Simulation summary

With r2SCAN meta-GGA, we obtain for rhombohedral LaNi2Si [R-3m] a one-dimensional r.m.s. amplitude of vibration of lanthanum atoms at 298 K of 0.101 angstrom, a one-dimensional r.m.s. amplitude of vibration of nickel atoms at 298 K of 0.089 angstrom and a one-dimensional r.m.s. amplitude of vibration of silicon atoms at 298 K of 0.089 angstrom.
Calculations on hexagonal Ag2HfF6 [P-62m] with r2SCAN meta-GGA yield a one-dimensional r.m.s. amplitude of vibration of silver atoms at 298 K of 0.127 angstrom, a one-dimensional r.m.s. amplitude of vibration of hafnium atoms at 298 K of 0.082 angstrom and a one-dimensional r.m.s. amplitude of vibration of fluorine atoms at 298 K of 0.116 angstrom.
With r2SCAN+rVV10, we obtain for hexagonal La3CuGeSe7 [P63] a one-dimensional r.m.s. amplitude of vibration of lanthanum atoms at 298 K of 0.091 angstrom, a one-dimensional r.m.s. amplitude of vibration of copper atoms at 298 K of 0.126 angstrom, a one-dimensional r.m.s. amplitude of vibration of germanium atoms at 298 K of 0.091 angstrom and a one-dimensional r.m.s. amplitude of vibration of selenium atoms at 298 K of 0.095 angstrom.
Calculations on orthorhombic Gd2SiO4Te [Pbcm] with r2SCAN meta-GGA yield a one-dimensional r.m.s. amplitude of vibration of gadolinium atoms at 298 K of 0.078 angstrom, a one-dimensional r.m.s. amplitude of vibration of silicon atoms at 298 K of 0.063 angstrom, a one-dimensional r.m.s. amplitude of vibration of oxygen atoms at 298 K of 0.080 angstrom and a one-dimensional r.m.s. amplitude of vibration of tellurium atoms at 298 K of 0.084 angstrom.